First-principles data

1. simple cubic bismuth in Pm3̄m, No. 221: PBEsol unit cell volume 33.43 Å³, number of atoms in the cell 1, volume per atom 33.43 Å³
2. Rh₃Si₄ in Pnma, No. 62: r2SCAN unit cell volume (Z = 4) 397.0 Å³
3. La₅ScRh₂Zn₄ in I4mm, No. 107: PBEsol unit cell volume (24 atoms) 552.0 Å³
4. NbAuAg in Cmme, No. 67: HISS unit cell volume (Z = 4) 210.1 Å³
5. Tb₃Si₂S₈I in C2/c, No. 15: r2SCAN unit cell volume (56 atoms) 1267 Å³
6. TaCoNiGa in F4̄3m, No. 216: PBEsol unit cell volume (16 atoms) 203.9 Å³
7. indium(I) sulfide in P3̄m1, No. 164: r2SCAN-L unit cell volume 78.28 Å³, number of atoms in the cell 3
8. Ti₃Ni₂RhGa₃ in P6̄2m, No. 189: r2SCAN unit cell volume 126.2 Å³, number of atoms in the cell 9, volume per atom 14.02 Å³
9. CaSc₂ThO₆ in P2₁/m, No. 11: r2SCAN unit cell volume 257.0 Å³, number of formula units Z 2
10. Cs₅SbTe₄O₄F₂₆ in P1, No. 1: r2SCAN unit cell volume (40 atoms) 729.6 Å³
11. Pb₃Nb₂TiO₉ in P3̄m1, No. 164: GAM unit cell volume 202.8 Å³, number of formula units Z 1
12. TiCrC in P4/nmm, No. 129: MACE-MPA-0 (machine-learned potential) unit cell volume (Z = 2) 65.62 Å³, volume per atom 10.94 Å³
13. BaAu₂O₂ in I4₁/amd, No. 141: r2SCAN unit cell volume 383.0 Å³, number of formula units Z 4
14. Zr₂Ti₂Se₇S in Cm, No. 8: r2SCAN+rVV10 unit cell volume 564.5 Å³, number of formula units Z 2
15. LaTaO4 in I41/a: r2SCAN unit cell volume (Z = 4) 339.3 Å³
16. KBrF₂ in R3̄m, No. 166: SCAN unit cell volume (hexagonal axes, Z = 3) 276.7 Å³
17. W₃SeS₅ in Cmc2₁, No. 36: HSE06+D3 unit cell volume 616.7 Å³, number of atoms in the cell 36
18. Zn₂PbSiN₄ in Pm, No. 6: PET-OMAD-S (machine-learned potential) unit cell volume (Z = 1) 100.1 Å³, volume per atom 12.52 Å³
19. PZT 75/25 in Pm, No. 6: HSEsol unit cell volume 275.4 Å³, number of atoms in the cell 20
20. RuPtP in F4̄3m, No. 216: PET-MAD-S 1.6 (machine-learned potential) unit cell volume 174.3 Å³, number of atoms in the cell 12
21. Pd2TeCl2 in Imm2: optB86b-vdW unit cell volume (Z = 2) 224.6 Å³
22. K2CdSiTe4 in Fmm2: PET-OMAD-S (machine-learned potential) unit cell volume (96 atoms) 3030 Å³
23. CaRu₂BSi₂ in P4/mmm, No. 123: PET-OMat-S (machine-learned potential) unit cell volume (Z = 1) 91.04 Å³
24. ZnAgCu in I4mm, No. 107: HISS+SOC unit cell volume (Z = 2) 87.52 Å³
25. ZrTiC in P6̄2m, No. 189: PET-OMat-S (machine-learned potential) unit cell volume 120.3 Å³, number of atoms in the cell 9, volume per atom 13.37 Å³
26. Ag₇CrF₁₂ in R3̄, No. 148: r2SCAN+U unit cell volume (hexagonal axes) 874.2 Å³, number of formula units Z 3, volume per atom 14.57 Å³
27. FeB-type YPt: MS2 unit cell volume 174.3 Å³, number of formula units Z 4
28. La2ScInN in P4/mmm: WC unit cell volume 117.1 Å³, number of atoms in the cell 5, volume per atom 23.42 Å³
29. ScZrP₂ in R3̄m, No. 166: optB88-vdW unit cell volume (hexagonal axes) 224.1 Å³, number of atoms in the cell 12
30. HfTaC2 in P4/nmm: PBEsol unit cell volume (Z = 2) 92.23 Å³
31. Ir₂P₃N in P2₁, No. 4: SG4 unit cell volume 163.0 Å³, number of atoms in the cell 12
32. SrZrSbAsO₈ in Cm, No. 8: TM unit cell volume (24 atoms) 361.6 Å³